Computed values

At the r2SCAN+U level, Co3SnO8 (P63mc) shows a Weiss temperature θ<sub>W</sub> of 15 K. At the r2SCAN+U level, monoclinic GdMnTeO<sub>6</sub> (C2/c) shows a Weiss temperature θ<sub>W</sub> of 3.9 K. According to r2SCAN+rVV10, OsICl6 (C2/m) has a Weiss temperature θ<sub>W</sub> of -59 K. At the r2SCAN+rVV10 level, monoclinic C<sub>4</sub>H<sub>4</sub>BrCuO<sub>4</sub>PS (P2<sub>1</sub>/c) shows a Weiss temperature θ<sub>W</sub> of -0.22 K. According to r2SCAN+U, cubic Rb<sub>2</sub>MgVF<sub>6</sub> (Fm-3m) has a Weiss temperature θ<sub>W</sub> of -0.80 K. At the r2SCAN+U level, trigonal Ag<sub>2</sub>FeAlO<sub>4</sub> (P-3m1) shows a Weiss temperature θ<sub>W</sub> of 0.17 K. At the r2SCAN+U level, cubic Rb<sub>2</sub>CaMnF<sub>6</sub> (Fm-3m) shows a Weiss temperature θ<sub>W</sub> of -0.75 K. According to r2SCAN+U, Ni3Ti3Te2O16 (Cm) has a Weiss temperature θ<sub>W</sub> of 22 K. According to r2SCAN+U, rhombohedral AlCr<sub>2</sub>VO<sub>6</sub> (R3) has a Weiss temperature θ<sub>W</sub> of -56 K. According to r2SCAN, MgMnSe2 (R-3m) has a Weiss temperature θ<sub>W</sub> of -132 K. According to r2SCAN+U, MgMn4O8 (P-1) has a Weiss temperature θ<sub>W</sub> of -26 K. At the r2SCAN level, triclinic BaV<sub>13</sub>O<sub>18</sub> (P1) shows a Weiss temperature θ<sub>W</sub> of -669 K. According to r2SCAN, AlRuF6 (R-3) has a Weiss temperature θ<sub>W</sub> of -0.17 K. At the r2SCAN+U level, rhombohedral NiCr<sub>3</sub>O<sub>6</sub> (R3) shows a Weiss temperature θ<sub>W</sub> of 96 K. At the r2SCAN level, Ba2CaAlGe2 (Ibam) shows a Weiss temperature θ<sub>W</sub> of 132 K. According to r2SCAN, orthorhombic Ti<sub>3</sub>Sn (Pmmn) has a Weiss temperature θ<sub>W</sub> of -339 K. At the r2SCAN level, tetragonal Ag<sub>2</sub>FeGeS<sub>4</sub> (I-4) shows a Weiss temperature θ<sub>W</sub> of -47 K. At the r2SCAN+U level, monoclinic CaMn<sub>2</sub>AsO<sub>4</sub> (C2) shows a Weiss temperature θ<sub>W</sub> of -382 K. According to r2SCAN+U, rhombohedral Y<sub>3</sub>VO<sub>6</sub> (R-3) has a Weiss temperature θ<sub>W</sub> of 1.4 K. At the r2SCAN+U level, monoclinic Ba<sub>2</sub>V(BO<sub>3</sub>)<sub>2</sub> (C2/m) shows a Weiss temperature θ<sub>W</sub> of -6.8 K. At the r2SCAN+rVV10 level, triclinic KGdCl<sub>4</sub> (P-1) shows a Weiss temperature θ<sub>W</sub> of -0.19 K. According to r2SCAN, orthorhombic Sc<sub>4</sub>In<sub>3</sub>Sn (Pmma) has a Weiss temperature θ<sub>W</sub> of 419 K. At the r2SCAN+U level, hexagonal rubidium hexafluoromanganate(IV) shows a Weiss temperature θ<sub>W</sub> of -0.072 K. At the r2SCAN level, Sr2ScOsO6 (P21/c) shows a Weiss temperature θ<sub>W</sub> of -448 K.